According to HSE06+D3(BJ), H$_{3}$F$_{2}$ in P1 (pressure: 6 GPa) (remark: doubtful: the cell may not be fully relaxed) has a frequency of the lowest Γ-point optical mode (negative values denote imaginary frequencies) of -71.32 cm-1.